DFT results

glassy Al₂O₃-HfO₂ (33.3 mol% Al₂O₃, balance HfO₂) by r2SCAN+rVV10 (remark: a learned potential made the glass) -> electronic dielectric constant 3.71, static dielectric constant 13.8
CuInSnS4 (space group Imma) by DFT (r2SCAN) -> energy above hull 0.0 meV/atom, cohesive energy 3.65 eV/atom, density 4.85 g/cm³, formation energy with spin-orbit coupling -0.590 eV/atom; vs lab value: CuInSnS4 (cubic, Fd-3m): density = 4.86 g/cm³ (direct density measurement)
Ge2 La6 Se3 Te1 (space group No. 12) by r2SCAN+rVV10 -> band centre from the Fermi level (filled shells, Ge 4p) -1.32 eV, electrons per atom (filled shells, Te 5s) 1.5, band centre from the Fermi level (filled shells, Te 5s) -12.01 eV, electrons per atom (filled shells, Te 5p) 4.3, band centre from the Fermi level (filled shells, Te 5p) -3.73 eV, electrons per atom (filled shells, Se 4p) 4.5
Ca2 Pd3 Sb1 (space group No. 166) by hybrid DFT (HSE06) -> density of states within about 0.2 eV of the Fermi level 0.456 states/eV per atom
Cu1 Fe2 N5 P2 (space group No. 36) by r2SCAN+rVV10 -> net moment 0.00 μB/atom
Mn2 O9 Pu1 Sr3 (space group No. 12) by r2SCAN+U shifted to the HSE06 gap -> onset of direct absorption at 10 per μm 1.55 eV, direct absorption at 589 nm 31 per μm, efficiency of an ideal solar cell 0.5 μm thick by direct absorption 29.2 %
Sc8Te (space group I4/mmm) by DFT (r2SCAN) -> resistivity times mean free path along worst axis 33.7 ×10⁻¹⁶ Ω m², spin polarisation of current -26 %
Cu4 Na1 O12 Te2 Tl3 (space group No. 12) by DFT (r2SCAN) -> energy above hull 10 meV/atom, cohesive energy 3.80 eV/atom, density 7.20 g/cm³, formation energy with spin-orbit coupling -0.973 eV/atom
In1 Ni1 Pd1 Y1, film with its surfaces parallel to the (110) planes, ca. 9 Å thick, outermost indium exchanged for lead by hybrid DFT (HSE06) -> computed band gap 0.00 eV
Ag5 Al2 Au5 (space group No. 12) by DFT (r2SCAN) -> mean Bader charge (Ag) 0.09 e, mean Bader charge (Au) -0.81 e, mean Bader charge (Al) 1.82 e
Mo1 Ru1 Ta1 V1 (space group No. 99) by DFT (r2SCAN) -> computed band gap 0.00 eV
C₁₄H₁₈O₃ (space group No. 4) by r2SCAN+rVV10 shifted to the HSE06 gap -> refractive index at long wavelengths 1.69, electronic permittivity 2.85, refractive index at 589 nm 1.72, birefringence at long wavelengths 0.190, birefringence at 589 nm 0.215, Abbe number 32
S3 Sb1 Sr1 (space group No. 62) by DFT (r2SCAN) -> volume 23.3 Å³/atom
Ag2 Po1 Se3 (space group No. 15) by r2SCAN+rVV10 -> volume 23.2 Å³/atom
Cu2 Hf1 Rb2 S4 (space group No. 21), uniaxial strain ε = +3% along [001] by r2SCAN-L -> energy relative to the unstrained cell 4.056 meV/atom, uniaxial stress, positive in tension 1.946 GPa
Cd1 Ga1 Sb1 Te1 (space group No. 160) by r2SCAN+rVV10 -> energy of formation -0.32 eV/atom
CsAs2Se3 (space group Pnma), I on Se's site, site 4c at 0.09 0.25 0.59 by r2SCAN+rVV10 with HSE06 band edges -> emission width at 300 K (hole capture at charge 0) 0.34 eV
Bi1 Fe2 O8 Os1 (space group No. 65) by hybrid DFT (HSE06) -> computed least direct gap 0.87 eV
Ba2Nd2Cu2Ti2O11 (space group P4/mmm) by DFT (r2SCAN) (remark: 4f moments left out) -> net moment 0.00 μB/atom
Pd4 Pt1 Ti1 (space group No. 12) by DFT (r2SCAN) -> interband ε2 (0.5 eV) 88, interband ε2 (0.75 eV) 72, interband ε2 (1 eV) 52, interband ε2 (1.25 eV) 41, interband ε2 (1.5 eV) 34, interband ε2 (2 eV) 35
cadmium bromide (CdBr₂) (space group No. 186) by DFT (r2SCAN) -> refractive indices for light polarised (across c) 2.014, refractive indices for light polarised (along c) 1.858; vs lab value: CdBr2 (R-3m): refractive index = 1.866 (at 589 nm, least principal value), refractive index = 2.027 (at 589 nm, middle principal value)
La2CuSbS5 (space group Ima2), Bi substituting for Sb, 1 in 4 by rev-vdW-DF2 (remark: doubtful: it includes the strain energy of another functional's geometry) -> substitution energy 0.00 eV
Cu1 Ga1 Hg2 Se4 (space group No. 82) by r2SCAN+rVV10 -> states at the Fermi level per eV per atom of its element (Cu 3d) 0.010, states at the Fermi level per eV per atom of its element (Hg 5d) 0.001, states at the Fermi level per eV per atom of its element (Ga 4s) 0.00, states at the Fermi level per eV per atom of its element (Ga 4p) 0.00, states at the Fermi level per eV per atom of its element (Se 4p) 0.004
Cl8 Fe2 Hg1 (space group No. 12) by r2SCAN+U+rVV10 -> field gradient Vzz (Fe) -4.86 ×10²¹ V/m², field gradient's asymmetry (Fe) 0.50